Computed values

At the r2SCAN meta-GGA level, Mg4NF5 (C2/m) shows a root-mean-square displacement of Mg along one axis at 298 K of 0.085 Å, a root-mean-square displacement of N along one axis at 298 K of 0.076 Å and a root-mean-square displacement of F along one axis at 298 K of 0.104 Å. According to r2SCAN+rVV10, Sn3O4 (P21/c) has a root-mean-square displacement of Sn along one axis at 298 K of 0.084 Å and a root-mean-square displacement of O along one axis at 298 K of 0.096 Å. At the r2SCAN meta-GGA level, Sr2Np2O7 (P21/m) shows a root-mean-square displacement of Sr along one axis at 298 K of 0.084 Å, a root-mean-square displacement of Np along one axis at 298 K of 0.063 Å and a root-mean-square displacement of O along one axis at 298 K of 0.096 Å. At the r2SCAN+U level, BaFe(SeO4)2 (P-1) shows a root-mean-square displacement of Ba along one axis at 298 K of 0.109 Å, a root-mean-square displacement of Fe along one axis at 298 K of 0.092 Å, a root-mean-square displacement of Se along one axis at 298 K of 0.086 Å and a root-mean-square displacement of O along one axis at 298 K of 0.114 Å. At the r2SCAN meta-GGA level, NaCl-type MnN shows a root-mean-square displacement of Mn along one axis at 298 K of 0.062 Å and a root-mean-square displacement of N along one axis at 298 K of 0.071 Å. According to r2SCAN+rVV10, InAsS3 (Pnma) has a root-mean-square displacement of In along one axis at 298 K of 0.122 Å, a root-mean-square displacement of As along one axis at 298 K of 0.134 Å and a root-mean-square displacement of S along one axis at 298 K of 0.123 Å. At the r2SCAN+U level, ZnNiP2O7 (P-1) shows a root-mean-square displacement of Zn along one axis at 298 K of 0.086 Å, a root-mean-square displacement of Ni along one axis at 298 K of 0.074 Å, a root-mean-square displacement of P along one axis at 298 K of 0.064 Å and a root-mean-square displacement of O along one axis at 298 K of 0.083 Å. At the r2SCAN meta-GGA level, Mg2GeSiN4 (Pmn21) shows a root-mean-square displacement of Mg along one axis at 298 K of 0.068 Å, a root-mean-square displacement of Ge along one axis at 298 K of 0.054 Å, a root-mean-square displacement of Si along one axis at 298 K of 0.054 Å and a root-mean-square displacement of N along one axis at 298 K of 0.063 Å. At the r2SCAN meta-GGA level, Na4MgGe2Se6 (C2) shows a root-mean-square displacement of Na along one axis at 298 K of 0.159 Å, a root-mean-square displacement of Mg along one axis at 298 K of 0.127 Å, a root-mean-square displacement of Ge along one axis at 298 K of 0.101 Å and a root-mean-square displacement of Se along one axis at 298 K of 0.117 Å. At the r2SCAN meta-GGA level, TaMn2B4 (Immm) shows a root-mean-square displacement of Ta along one axis at 298 K of 0.041 Å, a root-mean-square displacement of Mn along one axis at 298 K of 0.052 Å and a root-mean-square displacement of B along one axis at 298 K of 0.059 Å. According to r2SCAN+rVV10, CuPt-ordered In2AsP (R3m) has a root-mean-square displacement of In along one axis at 298 K of 0.108 Å, a root-mean-square displacement of As along one axis at 298 K of 0.102 Å and a root-mean-square displacement of P along one axis at 298 K of 0.098 Å. At the r2SCAN meta-GGA level, SmRhSn (P-62m) shows a root-mean-square displacement of Sm along one axis at 298 K of 0.090 Å, a root-mean-square displacement of Rh along one axis at 298 K of 0.095 Å and a root-mean-square displacement of Sn along one axis at 298 K of 0.089 Å. According to r2SCAN+rVV10, AgScSnSe4 (Imma) has a root-mean-square displacement of Ag along one axis at 298 K of 0.148 Å, a root-mean-square displacement of Sc along one axis at 298 K of 0.129 Å, a root-mean-square displacement of Sn along one axis at 298 K of 0.118 Å and a root-mean-square displacement of Se along one axis at 298 K of 0.115 Å. At the r2SCAN meta-GGA level, Mg3P2 (P42/nmc) shows a root-mean-square displacement of Mg along one axis at 298 K of 0.103 Å and a root-mean-square displacement of P along one axis at 298 K of 0.091 Å. According to r2SCAN meta-GGA, Ba3(BO3)P (P63/mmc) has a root-mean-square displacement of Ba along one axis at 298 K of 0.106 Å, a root-mean-square displacement of B along one axis at 298 K of 0.088 Å, a root-mean-square displacement of P along one axis at 298 K of 0.111 Å and a root-mean-square displacement of O along one axis at 298 K of 0.106 Å. According to r2SCAN meta-GGA, La5InS8 (I-4) has a root-mean-square displacement of La along one axis at 298 K of 0.093 Å, a root-mean-square displacement of In along one axis at 298 K of 0.134 Å and a root-mean-square displacement of S along one axis at 298 K of 0.100 Å.